Simulation summary

crystal & symmetry & functional & remark & result \\
\hline
Y2AuCu & Pmc21 & PET-MAD-S 1.6 (machine-learned potential) & - & unit cell volume 182.5 Å³; number of formula units Z 2 \\
rutile-type PdF2 & P42/mnm & SevenNet-l3i5 (machine-learned potential) & doubtful: it relaxed to a cell whose proportions differ from the given one's by over 8% & cell volume V 85.19 Å³; number of formula units Z 2; volume per atom 14.20 Å³ \\